Computed values

Ca3Mn2N4 (space group Pnna) | r2SCAN shifted to the HSE06 gap | refractive index at long wavelengths 2.97 | electronic permittivity 8.85 | refractive index at 589 nm 2.71 | birefringence at long wavelengths 0.652 | birefringence at 589 nm 0.203 | onset of direct absorption at 1 per μm 1.39 eV
Ba2SrReO6 (space group R-3) | r2SCAN shifted to the HSE06 gap | refractive index at long wavelengths 2.77 | electronic permittivity 7.69 | birefringence at long wavelengths 0.303 | birefringence at 589 nm 0.329 | onset of direct absorption at 1 per μm 1.41 eV | computed onset above band gap 0.11 eV
CaAgIrF6 (space group P-31c) | r2SCAN shifted to the HSE06 gap with spin–orbit coupling | refractive index at long wavelengths 1.62 | electronic permittivity 2.61 | refractive index at 589 nm 1.64 | birefringence at long wavelengths 0.035 | birefringence at 589 nm 0.036 | Abbe number 41
CdTiSiO5 (space group C2/c) | r2SCAN shifted to the HSE06 gap | refractive index at long wavelengths 2.02 | electronic permittivity 4.08 | refractive index at 589 nm 2.08 | birefringence at long wavelengths 0.120 | birefringence at 589 nm 0.141 | Abbe number 24
RbPbSbO4 (space group P2_1/m) | r2SCAN shifted to the HSE06 gap | refractive index at long wavelengths 1.81 | electronic permittivity 3.28 | refractive index at 589 nm 1.86 | birefringence at long wavelengths 0.046 | birefringence at 589 nm 0.052 | Abbe number 22
KIn2CrCl6 (space group P2_1/c) | r2SCAN+U+rVV10 shifted to the HSE06 gap | refractive index at long wavelengths 2.01 | electronic permittivity 4.04 | refractive index at 589 nm 2.13 | birefringence at long wavelengths 0.031 | birefringence at 589 nm 0.102 | onset of direct absorption at 1 per μm 2.46 eV
MgMnSe2 (space group R3m) | r2SCAN+rVV10 shifted to the HSE06 gap | refractive index at long wavelengths 2.22 | electronic permittivity 4.94 | refractive index at 589 nm 2.34 | birefringence at long wavelengths 0.045 | birefringence at 589 nm 0.067 | Abbe number 13
SrNb2O6 (space group P2_1/c) | r2SCAN shifted to the HSE06 gap | refractive index at long wavelengths 2.13 | electronic permittivity 4.55 | refractive index at 589 nm 2.19 | birefringence at long wavelengths 0.103 | birefringence at 589 nm 0.122 | Abbe number 26